DFT results

formula & space group & system & functional & remark & result \\
\hline
TlGaSb2O8 & Cmmm & - & r²SCAN with spin–orbit coupling & - & hole-band spin splitting 0.00 meV; k-linear spin-splitting coefficient of the valence band 0.00 eV Å; magnitude of the conduction-band spin splitting 0.00 meV; spin-splitting strength α in the conduction band 0.00 eV Å \\
Al4TeSeS2 & R3m & at 1 GPa & evGW0@PBEsol & - & computed smallest direct gap 2.204 eV \\
Zn$_{3}$Rb$_{2}$O$_{4}$ & C2/c & - & hybrid DFT (HSE06) & - & computed band-gap energy 3.14 eV \\
YZr2Pt9 & P4/mmm & - & DFT (r2SCAN) & - & imaginary part of the interband dielectric function at 0.5 eV 7.9; imaginary part of the interband dielectric function at 0.75 eV 7.6; imaginary part of the interband dielectric function at 1 eV 13; imaginary part of the interband dielectric function at 1.25 eV 14; imaginary part of the interband dielectric function at 1.5 eV 21; imaginary part of the interband dielectric function at 2 eV 36 \\
AcLiFr$_{2}$Br$_{6}$ & Fm$\bar{3}$m & - & r²SCAN+rVV10 & - & frequency of the uppermost Br NQR line 19.4 MHz \\
Ho$_{2}$Si$_{4}$CN$_{6}$ & P2$_{1}$/c & - & hybrid DFT (HSE06) & 4f levels left out & computed min. direct gap 4.46 eV \\
PtLaSb & P6$_{3}$mc & - & r²SCAN+rVV10 & - & EFG V$_{zz}$ (La) -0.43 ×10²¹ V/m²; η$_{Q}$(La) 0.00; absolute value of the nuclear quadrupole coupling constant of lanthanum 2.16 MHz; frequency of the uppermost La NQR line 0.462 MHz; EFG V$_{zz}$ (Sb) -11.5 ×10²¹ V/m²; η$_{Q}$(Sb) 0.00 \\
K$_2$ZnTe$_2$ & Ibam & electron carriers & r²SCAN with spin–orbit coupling & - & maximum power factor per unit relaxation time (PF/τ) for Seebeck magnitudes ≥ 100 μV/K at 600 K 14 ×10¹⁰ W/(m K² s) \\
PdSe$_{6}$Br$_{2}$ & P$\bar{1}$ & neutral Se vacancy (site 3 of 3), 27-atom supercell, referenced to the pure elements & MACE-MPA-0+D3(BJ) (machine-learned potential) & - & E$_{f}$ 0.77 eV \\
Ba$_{2}$GeSe$_{2}$S$_{2}$ & P2$_{1}$/m & - & r²SCAN+rVV10 & - & highest lattice vibrational frequency 411 cm^-1; maximum ω$_{LO}$(Γ) 409 cm^-1; centroid of the phonon DOS 154 cm^-1; Debye characteristic temperature from the first moment of the phonon spectrum 295 K; max. phononic bandgap width 74 cm^-1; E$_{ZPE}$ 28.6 meV/atom \\
InAuTe$_{2}$ & I$\bar{4}$2m & - & r²SCAN+rVV10 & - & shear elastic modulus 9 GPa; modulus of elasticity 24 GPa \\
LaGaSe2 & Cm & - & r²SCAN+rVV10 & - & square root of the per-axis mean-square displacement (MSD) of La at 298 K 0.082 Å; square root of the per-axis mean-square displacement (MSD) of Ga at 298 K 0.113 Å; square root of the per-axis mean-square displacement (MSD) of Se at 298 K 0.089 Å \\
Na$_{2}$Si$_{3}$O$_{7}$·H$_{2}$O & P2$_{1}$/c & - & DFT (r2SCAN) & - & convex hull distance ΔE$_{hull}$ 5 meV/atom; energy of cohesion 5.35 eV/atom; theoretical density 2.35 g cm⁻³ \\
calcium hexafluoroplatinate & P$\bar{3}$1c & - & DFT (r2SCAN) & - & square root of the per-axis mean-square displacement (MSD) of Ca at 0 K 0.052 Å; square root of the per-axis mean-square displacement (MSD) of Pt at 0 K 0.033 Å; square root of the per-axis mean-square displacement (MSD) of F at 0 K 0.069 Å \\
Hf$_{2}$CaSrN$_{4}$ & P4mm & - & PET-OMAD-S (machine-learned potential) & - & lowest q = 0 optical phonon frequency ν$_{opt}$ (minus sign if imaginary) -63.13 cm^-1 \\
C$_{10}$H$_{12}$ClN$_{3}$O & P$\bar{1}$ & - & r²SCAN+rVV10 & - & convex hull distance ΔE$_{hull}$ 151 meV/atom; energy of cohesion 4.82 eV/atom; theoretical density 1.51 g cm⁻³ \\